First-principles data

We ran DFT-r2SCAN on LuFeB4 (space group Cmmm) and found that its magnetic moment is 1.42 μB/formula unit. When LaCuZnAs$_{2}$ (space group P3m1) is calculated with r²SCAN+rVV10, the total magnetic moment is 0.00 μB/formula unit. We ran DFT-HSE06 on TiMn2O6 (space group P-31m) (remark: not the ground state) and found that its magnetic moment per formula unit is 6.00 μB. When Sc$_{11}$Ga$_{20}$OsO$_{48}$ (space group P1) is calculated with DFT-r2SCAN (remark: the magnetic order is undecided), the magnetic moment is 1.00 μB per formula unit. We ran r²SCAN+rVV10 on ScOI (space group C2/m) and found that its total magnetization is 0.00 μB per formula unit. When GdPdZn (space group P-62m) is calculated with DFT-r2SCAN, the magnetic moment is 0.00 μB per formula unit. We ran DFT-PBE on UTa$_{4}$Si$_{3}$ (space group C2/m) and found that its total magnetic moment is 0.00 μB per formula unit. We ran DFT-r2SCAN on Gd$_{2}$Mg$_{2}$O$_{5}$ (space group R-3m) and found that its total spin moment is 0.00 μB/formula unit. We ran r²SCAN+U on Cu$_{2}$Ni$_{3}$O$_{5}$ (space group C2/m) and found that its magnetic moment is 0.00 μB per formula unit. We ran r²SCAN+rVV10 on CsK$_{2}$Cu$_{2}$Cl$_{7}$ (space group Ccce) and found that its total magnetic moment is 0.00 μB per formula unit. We ran DFT-r2SCAN on Fe$_{2}$CoPt$_{3}$ (space group Cmmm) and found that its magnetic moment is 9.55 μB per formula unit. When AlV$_{2}$O$_{6}$(OH) (space group Cmmm) is calculated with DFT-r2SCAN, the magnetic moment is 0.00 μB/formula unit. When Mn5O8 (space group C2/m) is calculated with DFT-r2SCAN (remark: other calculations of this phase find no net moment), the total magnetic moment is 1.00 μB/formula unit. We ran r²SCAN+D4 on Li$_{2}$BiSeBr$_{3}$ (space group P3m1) and found that its total magnetic moment is 0.00 μB/formula unit. When NaLi2Cl3 (space group Pnnm) is calculated with DFT-r2SCAN, the net moment per formula unit is 0.00 μB. We ran DFT-r2SCAN on Mg3Pt5B (space group P63/mcm) and found that its magnetic moment is 0.00 μB/formula unit.